Formula, Symmetry, Functional, Result
hexagonal NaCo3B, P6/mmm, PBE, volume of the conventional unit cell 116.3 Å³; number of formula units Z 2
orthorhombic Ti2Nb6B, Cmcm, PBEsol, unit cell volume 567.7 Å³; number of atoms in the cell 36; volume per atom 15.77 Å³